* BiCr$_2$SbO$_8$ [Cmmm, orthorhombic]: r²SCAN+U Curie Weiss temperature -27 K
* C$_{10}$H$_{10}$CuN$_2$O$_4$ [P$\bar{1}$, triclinic]: r²SCAN+rVV10 Curie Weiss temperature -96 K
* CuMg$_2$Ta$_2$O$_8$ [C2/c, monoclinic]: r²SCAN+U Curie Weiss temperature 13 K
* CaCrF$_5$ [C2/c, monoclinic]: r²SCAN+U Curie Weiss temperature -6.6 K; vs measured: Curie-Weiss temperature = -28 K (powder, magnetic susceptibility)
* La$_2$Fe$_2$Ge$_2$N [C2/m, monoclinic]: DFT (r2SCAN) Curie Weiss temperature -1120 K
* Mn$_4$SiO$_4$(TeO$_3$)Cl$_2$ [P2$_1$/m, monoclinic]: r²SCAN+U+rVV10 Curie Weiss temperature -127 K
* Ba2LaRuO6 (barium lanthanum ruthenium oxide) [C2/m, no. 12]: DFT (r2SCAN) Curie Weiss temperature -185 K
* Cr$_4$AlB$_6$ MAB phase: DFT (r2SCAN) Curie Weiss temperature 481 K
* Cs$_2$LiCrI$_6$ [P$\bar{3}$m1, trigonal]: r²SCAN+U+rVV10 Curie Weiss temperature -27 K
* Ti$_2$PdCu [Pmmm, orthorhombic]: DFT (r2SCAN) Curie Weiss temperature 295 K
* CsBaFe$_3$F$_{12}$ [C2/c, monoclinic]: r²SCAN+U Curie Weiss temperature -308 K
* LaYMn$_2$Si$_2$C [Cm, monoclinic]: DFT (r2SCAN) Curie Weiss temperature -1100 K, magnon bandwidth 192 meV
* CaMnIrP2 [I-4m2]: DFT (r2SCAN) Curie Weiss temperature -396 K
* BaFeAgP [P4/nmm, tetragonal]: DFT (r2SCAN) Curie Weiss temperature -1010 K
* Tl$_3$TiF$_6$ [Immm, orthorhombic]: r²SCAN+U Curie Weiss temperature -0.56 K
* SrMnInCl$_5$ [C2/c, monoclinic]: r²SCAN+U+rVV10 Curie Weiss temperature -1.5 K
* NaCrCl$_4$ [C2/c, monoclinic]: r²SCAN+U+rVV10 Curie Weiss temperature 45 K
* CrPO$_4$ (chromium phosphate) [Pnma, orthorhombic]: r²SCAN+U (remark: Some of its fitted couplings may be false, so none of these values can be relied on) Curie Weiss temperature 6.3 K
* AgB$_2$S$_4$O$_{16}$ [P$\bar{1}$, triclinic]: DFT (r2SCAN) Curie Weiss temperature -1.2 K
* Sr$_2$GdRuO$_6$ [I4/m, tetragonal]: DFT (r2SCAN) Curie Weiss temperature -122 K
* cubic Cr$_3$B$_7$O$_{13}$Cl: r²SCAN+U Curie Weiss temperature -23 K
* triple perovskite barium cobalt tantalate: r²SCAN+U Curie Weiss temperature -2.8 K
* Cs2Co3FeF12 [R-3m]: DFT (r2SCAN) Curie Weiss temperature -267 K
* K2Cu3P4O12F4 [P21/c]: r²SCAN+U Curie Weiss temperature -9.4 K
* BaFe$_2$F$_7$ [P$\bar{1}$, triclinic]: r²SCAN+U Curie Weiss temperature -69 K
* Na$_2$EuMgSb$_2$ [Pmc2$_1$, orthorhombic]: r²SCAN+U Curie Weiss temperature -8.4 K
* Sc5CoGa2 [Pbam]: DFT (r2SCAN) Curie Weiss temperature 258 K
* Sr4CoRe2O12 [R-3m]: r²SCAN+U Curie Weiss temperature -3.1 K
* MoCoGe [Pnma, orthorhombic]: DFT (r2SCAN) Curie Weiss temperature 121 K
* FeVO$_4$ (iron vanadate) [Pnc2, orthorhombic]: DFT (r2SCAN) Curie Weiss temperature -432 K
* Na2MnCrF7 [P3121]: r²SCAN+U Curie Weiss temperature -13 K
* K$_4$OsO$_4$ [I4/m, tetragonal]: DFT (r2SCAN) Curie Weiss temperature -13 K